compound  symmetry  functional  result
Cs₂NaAmBr₆ (cesium sodium americium bromide)  Fm3̄m  r²SCAN+rVV10  quadrupole coupling size (Na) 0.030 MHz; highest NQR line (Na) 0.015 MHz; field gradient Vzz (Br) 7.09 ×10²¹ V/m²; field gradient's asymmetry (Br) 0.20; quadrupole coupling size (Br) 52.9 MHz; highest NQR line (Br) 26.6 MHz
CuMnInTe₃ (copper manganese indium telluride)  Cm  r²SCAN+rVV10  quadrupole coupling size (Mn) 7.05 MHz; highest NQR line (Mn) 1.88 MHz; field gradient Vzz (In) -4.48 ×10²¹ V/m²; field gradient's asymmetry (In) 0.79; quadrupole coupling size (In) 83.5 MHz; highest NQR line (In) 13.2 MHz